Computed values

AuTaS2 (P63/mmc) was studied in HSE06 hybrid DFT, where its calculated bandgap energy equals 0.00 eV.
SrBr2·2H2O (C2/m) was studied in r²SCAN+rVV10, where its hole effective mass at 12 degrees from the crystallographic a direction equals 0.52 mₑ and its m* of holes at 12° from the normal to (001) equals 4.0 mₑ.
VMnIrRh (Pmmm) (+4.5% biaxial strain in the (001) plane, other dimensions held) was studied in optB88-vdW (remark: doubtful), where its magnetic moment equals 0.43 μB per atom.
MgAgZn3 (P21/m) was studied in r2SCAN meta-GGA, where its n(Ag 4d) per atom summed over filled states equals 9.9, its Ag 4d-band center vs. EF (occupied states) equals -5.34 eV, its n(Zn 3d) per atom summed over filled states equals 10 and its Zn 3d-band center vs. EF (occupied states) equals -7.82 eV.